compound; symmetry; case; method; remark; result
Cu2InBS4; I-4; conduction electrons; r²SCAN with spin–orbit coupling; -; "thermopower S with 1e+18 carriers/cm³ at 300 K -308 μV K⁻¹; thermopower S with 1e+19 carriers/cm³ at 300 K -132 μV K⁻¹; thermopower S with 1e+20 carriers/cm³ at 300 K -38 μV K⁻¹"
Ba3GeO5; I4/mcm; conduction electrons; r²SCAN with spin–orbit coupling; -; "thermopower S with 1e+18 carriers/cm³ at 300 K -393 μV K⁻¹; thermopower S with 1e+19 carriers/cm³ at 300 K -205 μV K⁻¹; thermopower S with 1e+20 carriers/cm³ at 300 K -89 μV K⁻¹; thermopower S with 1e+21 carriers/cm³ at 300 K -85 μV K⁻¹"
La2SiO5; C2/c; conduction electrons; r²SCAN with spin–orbit coupling; -; "thermopower S with 1e+18 carriers/cm³ at 300 K -495 μV K⁻¹; thermopower S with 1e+19 carriers/cm³ at 300 K -300 μV K⁻¹; thermopower S with 1e+20 carriers/cm³ at 300 K -135 μV K⁻¹; thermopower S with 1e+21 carriers/cm³ at 300 K -65 μV K⁻¹"
Ruddlesden-Popper Ba2ZrO4; -; hole carriers; r²SCAN with spin–orbit coupling; -; "thermopower S with 1e+18 carriers/cm³ at 300 K 708 μV K⁻¹; thermopower S with 1e+19 carriers/cm³ at 300 K 510 μV K⁻¹; thermopower S with 1e+20 carriers/cm³ at 300 K 314 μV K⁻¹; thermopower S with 1e+21 carriers/cm³ at 300 K 136 μV K⁻¹"
Hg3Te2Br2; I213; conduction electrons; r²SCAN with spin–orbit coupling; -; "thermopower S with 1e+18 carriers/cm³ at 300 K -504 μV K⁻¹; thermopower S with 1e+19 carriers/cm³ at 300 K -307 μV K⁻¹; thermopower S with 1e+20 carriers/cm³ at 300 K -130 μV K⁻¹; thermopower S with 1e+21 carriers/cm³ at 300 K -36 μV K⁻¹"
CuTaF6; R-3; conduction electrons; HSE06 with spin–orbit coupling; The electrons are so heavy that they may hop rather than move in bands, which the calculation assumes; "thermopower S with 1e+18 carriers/cm³ at 300 K -846 μV K⁻¹; thermopower S with 1e+19 carriers/cm³ at 300 K -648 μV K⁻¹; thermopower S with 1e+20 carriers/cm³ at 300 K -450 μV K⁻¹; thermopower S with 1e+21 carriers/cm³ at 300 K -251 μV K⁻¹"
K2SiAs2; Ibam; electrons; r²SCAN with spin–orbit coupling; -; "thermopower S with 1e+18 carriers/cm³ at 300 K -545 μV K⁻¹; thermopower S with 1e+19 carriers/cm³ at 300 K -348 μV K⁻¹; thermopower S with 1e+20 carriers/cm³ at 300 K -165 μV K⁻¹; thermopower S with 1e+21 carriers/cm³ at 300 K -57 μV K⁻¹"
Ag3AsS4; Pmn21; electrons; HSE06 with spin–orbit coupling; -; "thermopower S with 1e+18 carriers/cm³ at 300 K -296 μV K⁻¹; thermopower S with 1e+19 carriers/cm³ at 300 K -124 μV K⁻¹; thermopower S with 1e+20 carriers/cm³ at 300 K -34 μV K⁻¹"
Sr2AlSiP; P21/m; hole carriers; r²SCAN with spin–orbit coupling; The undoped crystal's own electrons and holes change the coefficient by 10 μV/K or more up to 10¹⁸ per cm³ at 600 K and up to 10¹⁹ at 900 K, and the second set's often at heavier doping and lower temperature too. Those values hang on the gap, and on giving electrons and holes the same relaxation time. r2SCAN usually makes a gap too narrow. HSE06 gives these bands a gap of 0.73 eV; "thermopower S with 1e+18 carriers/cm³ at 300 K 423 μV K⁻¹; thermopower S with 1e+19 carriers/cm³ at 300 K 232 μV K⁻¹; thermopower S with 1e+20 carriers/cm³ at 300 K 86 μV K⁻¹"
Ge2Sb2Se5; P-3m1; hole carriers; HSE06 with spin–orbit coupling; -; "thermopower S with 1e+18 carriers/cm³ at 300 K 13 μV K⁻¹; thermopower S with 1e+19 carriers/cm³ at 300 K 37 μV K⁻¹; thermopower S with 1e+20 carriers/cm³ at 300 K 76 μV K⁻¹; thermopower S with 1e+21 carriers/cm³ at 300 K 12 μV K⁻¹"
LaAsTe; Pnma; electrons; HSE06 with spin–orbit coupling; -; "thermopower S with 1e+18 carriers/cm³ at 300 K -351 μV K⁻¹; thermopower S with 1e+19 carriers/cm³ at 300 K -169 μV K⁻¹; thermopower S with 1e+20 carriers/cm³ at 300 K -67 μV K⁻¹; thermopower S with 1e+21 carriers/cm³ at 300 K -31 μV K⁻¹"
TiS2; P63mc; hole carriers; HSE06 with spin–orbit coupling; -; "thermopower S with 1e+18 carriers/cm³ at 300 K 418 μV K⁻¹; thermopower S with 1e+19 carriers/cm³ at 300 K 235 μV K⁻¹; thermopower S with 1e+20 carriers/cm³ at 300 K 108 μV K⁻¹; thermopower S with 1e+21 carriers/cm³ at 300 K 30 μV K⁻¹"
Cd2ZnTe3; Cc; electrons; HSE06 with spin–orbit coupling; -; "thermopower S with 1e+18 carriers/cm³ at 300 K -209 μV K⁻¹; thermopower S with 1e+19 carriers/cm³ at 300 K -70 μV K⁻¹"
Ba2Ca2Sb2S; I4/mmm; holes; HSE06 with spin–orbit coupling; -; "thermopower S with 1e+18 carriers/cm³ at 300 K 407 μV K⁻¹; thermopower S with 1e+19 carriers/cm³ at 300 K 223 μV K⁻¹; thermopower S with 1e+20 carriers/cm³ at 300 K 96 μV K⁻¹; thermopower S with 1e+21 carriers/cm³ at 300 K 17 μV K⁻¹"
LiGaW2O8; P2/c; hole carriers; HSE06 with spin–orbit coupling; -; "thermopower S with 1e+18 carriers/cm³ at 300 K 756 μV K⁻¹; thermopower S with 1e+19 carriers/cm³ at 300 K 558 μV K⁻¹; thermopower S with 1e+20 carriers/cm³ at 300 K 362 μV K⁻¹; thermopower S with 1e+21 carriers/cm³ at 300 K 183 μV K⁻¹"
Li2PdO2; Immm; hole carriers; HSE06 with spin–orbit coupling; -; "thermopower S with 1e+18 carriers/cm³ at 300 K 709 μV K⁻¹; thermopower S with 1e+19 carriers/cm³ at 300 K 511 μV K⁻¹; thermopower S with 1e+20 carriers/cm³ at 300 K 320 μV K⁻¹; thermopower S with 1e+21 carriers/cm³ at 300 K 152 μV K⁻¹"
K2Pb2O3; I213; hole carriers; HSE06 with spin–orbit coupling; -; "thermopower S with 1e+18 carriers/cm³ at 300 K 339 μV K⁻¹; thermopower S with 1e+19 carriers/cm³ at 300 K 157 μV K⁻¹; thermopower S with 1e+20 carriers/cm³ at 300 K 46 μV K⁻¹"
Sr3SnSe4; Pmm2; hole carriers; HSE06 with spin–orbit coupling; -; "thermopower S with 1e+18 carriers/cm³ at 300 K 401 μV K⁻¹; thermopower S with 1e+19 carriers/cm³ at 300 K 206 μV K⁻¹; thermopower S with 1e+20 carriers/cm³ at 300 K 65 μV K⁻¹"
LaMgSn2; I-42m; hole carriers; r²SCAN with spin–orbit coupling; The undoped crystal's own electrons and holes change the coefficient by 10 μV/K or more up to 10²¹ per cm³ at 300 K, up to 10²¹ at 600 K and up to 10²¹ at 900 K, and the second set's often at heavier doping and lower temperature too. Those values hang on the overlap, and on giving electrons and holes the same relaxation time. r2SCAN can close a real gap. HSE06 gives these bands no gap; "thermopower S with 1e+18 carriers/cm³ at 300 K 4 μV K⁻¹; thermopower S with 1e+19 carriers/cm³ at 300 K 4 μV K⁻¹; thermopower S with 1e+20 carriers/cm³ at 300 K 5 μV K⁻¹; thermopower S with 1e+21 carriers/cm³ at 300 K 14 μV K⁻¹"
SrHfSiO5; C2/c; conduction electrons; HSE06 with spin–orbit coupling; -; "thermopower S with 1e+18 carriers/cm³ at 300 K -439 μV K⁻¹; thermopower S with 1e+19 carriers/cm³ at 300 K -246 μV K⁻¹; thermopower S with 1e+20 carriers/cm³ at 300 K -91 μV K⁻¹; thermopower S with 1e+21 carriers/cm³ at 300 K -42 μV K⁻¹"
Mg2HfZrN4; P2/m; electrons; HSE06 with spin–orbit coupling; -; "thermopower S with 1e+18 carriers/cm³ at 300 K -480 μV K⁻¹; thermopower S with 1e+19 carriers/cm³ at 300 K -287 μV K⁻¹; thermopower S with 1e+20 carriers/cm³ at 300 K -120 μV K⁻¹; thermopower S with 1e+21 carriers/cm³ at 300 K -31 μV K⁻¹"
AgTaO3; P4/mbm; electrons; r²SCAN with spin–orbit coupling; -; "thermopower S with 1e+18 carriers/cm³ at 300 K -564 μV K⁻¹; thermopower S with 1e+19 carriers/cm³ at 300 K -367 μV K⁻¹; thermopower S with 1e+20 carriers/cm³ at 300 K -187 μV K⁻¹; thermopower S with 1e+21 carriers/cm³ at 300 K -59 μV K⁻¹"
In8As7P; F-43m; conduction electrons; r²SCAN with spin–orbit coupling; The undoped crystal's own electrons and holes change the coefficient by 10 μV/K or more up to 10¹⁸ per cm³ at 600 K and up to 10¹⁸ at 900 K, and the second set's often at heavier doping and lower temperature too. Those values hang on the gap, and on giving electrons and holes the same relaxation time. r2SCAN usually makes a gap too narrow. HSE06 gives these bands a gap of 0.47 eV; "thermopower S with 1e+18 carriers/cm³ at 300 K -78 μV K⁻¹; thermopower S with 1e+19 carriers/cm³ at 300 K -33 μV K⁻¹"
CaAl12Si4O27; P-3; conduction electrons; HSE06 with spin–orbit coupling; -; "thermopower S with 1e+18 carriers/cm³ at 300 K -381 μV K⁻¹; thermopower S with 1e+19 carriers/cm³ at 300 K -194 μV K⁻¹; thermopower S with 1e+20 carriers/cm³ at 300 K -63 μV K⁻¹"
LiNdGe; P-62m; conduction electrons; HSE06 hybrid DFT; -; "thermopower S with 1e+19 carriers/cm³ at 300 K -80 μV K⁻¹; thermopower S with 1e+20 carriers/cm³ at 300 K -40 μV K⁻¹"
MgZr2O5; Cmcm; conduction electrons; HSE06 with spin–orbit coupling; -; "thermopower S with 1e+18 carriers/cm³ at 300 K -587 μV K⁻¹; thermopower S with 1e+19 carriers/cm³ at 300 K -390 μV K⁻¹; thermopower S with 1e+20 carriers/cm³ at 300 K -200 μV K⁻¹; thermopower S with 1e+21 carriers/cm³ at 300 K -62 μV K⁻¹"
Li2Sb; P-62c; hole carriers; HSE06 with spin–orbit coupling; -; "thermopower S with 1e+18 carriers/cm³ at 300 K 8 μV K⁻¹; thermopower S with 1e+19 carriers/cm³ at 300 K 7 μV K⁻¹; thermopower S with 1e+20 carriers/cm³ at 300 K 4 μV K⁻¹; thermopower S with 1e+21 carriers/cm³ at 300 K 8 μV K⁻¹"
LiGaMo2O8; P-1; conduction electrons; r²SCAN with spin–orbit coupling; The electrons are so heavy that they may hop rather than move in bands, which the calculation assumes; "thermopower S with 1e+18 carriers/cm³ at 300 K -745 μV K⁻¹; thermopower S with 1e+19 carriers/cm³ at 300 K -546 μV K⁻¹; thermopower S with 1e+20 carriers/cm³ at 300 K -348 μV K⁻¹; thermopower S with 1e+21 carriers/cm³ at 300 K -152 μV K⁻¹"
antiperovskite Rb3AuO; Pm-3m; electrons; HSE06 with spin–orbit coupling; -; "thermopower S with 1e+18 carriers/cm³ at 300 K -477 μV K⁻¹; thermopower S with 1e+19 carriers/cm³ at 300 K -282 μV K⁻¹; thermopower S with 1e+20 carriers/cm³ at 300 K -113 μV K⁻¹; thermopower S with 1e+21 carriers/cm³ at 300 K -30 μV K⁻¹"
CaC4O4; I41/amd; hole carriers; HSE06 with spin–orbit coupling; The holes are so heavy that they may hop rather than move in bands, which the calculation assumes; "thermopower S with 1e+18 carriers/cm³ at 300 K 783 μV K⁻¹; thermopower S with 1e+19 carriers/cm³ at 300 K 585 μV K⁻¹; thermopower S with 1e+20 carriers/cm³ at 300 K 386 μV K⁻¹; thermopower S with 1e+21 carriers/cm³ at 300 K 189 μV K⁻¹"
monazite-type CaSeO4; P21/c; electrons; HSE06 with spin–orbit coupling; -; "thermopower S with 1e+18 carriers/cm³ at 300 K -409 μV K⁻¹; thermopower S with 1e+19 carriers/cm³ at 300 K -218 μV K⁻¹; thermopower S with 1e+20 carriers/cm³ at 300 K -72 μV K⁻¹"
SnTe2S6; C2/m; conduction electrons; HSE06 with spin–orbit coupling; -; "thermopower S with 1e+18 carriers/cm³ at 300 K -376 μV K⁻¹; thermopower S with 1e+19 carriers/cm³ at 300 K -189 μV K⁻¹; thermopower S with 1e+20 carriers/cm³ at 300 K -71 μV K⁻¹; thermopower S with 1e+21 carriers/cm³ at 300 K -34 μV K⁻¹"